Crystal & Functional & Result \\
\hline
Pnma Sr2Si(100) on Fm-3m HfO2(111) & r2SCAN+rVV10 & work of separation 0.70 J m⁻²; d_min (film–substrate) 2.48 Å; dipole potential step across the interface -0.63 eV \\
Pa-3 RuSe2(100) on I4/mcm RbN3(112) & r2SCAN+rVV10 & work of separation 0.51 J m⁻²; d_min (film–substrate) 2.14 Å; dipole potential step across the interface 2.10 eV \\
PdTe(10-10)/TiRe(100) interface & r2SCAN+rVV10 & work of separation 3.16 J m⁻²; d_min (film–substrate) 2.62 Å; work function of PdTe minus that of TiRe 0.277 eV \\
CuInSe2(101)/CdSnP2(101) interface, fit 2 & r2SCAN+rVV10 & work of separation 0.99 J m⁻²; closest approach of atoms across the junction 2.18 Å; potential energy step across the interfacial dipole layer 0.17 eV \\
KH(100)/Sc2O3(110) interface & r2SCAN+rVV10 & work of separation 0.792 J m⁻²; d_min (film–substrate) 2.06 Å; dipole potential step across the interface -1.30 eV \\
HoMg(100)/TaN(10-11) (P-6m2) interface & r2SCAN+rVV10 & work of separation 3.51 J m⁻²; d_min (film–substrate) 2.51 Å; work function of HoMg minus that of TaN -1.25 eV \\
Fd-3m Bi2Sn2O7(110) on Pnma SrTa2O6(001) & r2SCAN+rVV10 & work of separation 1.19 J m⁻²; d_min (film–substrate) 1.99 Å; dipole potential step across the interface 0.0622 eV \\
HfO2(010) (Pbca)/BaSb2O6(10-11) interface & r2SCAN+rVV10 & work of separation 1.99 J m⁻²; d_min (film–substrate) 1.96 Å \\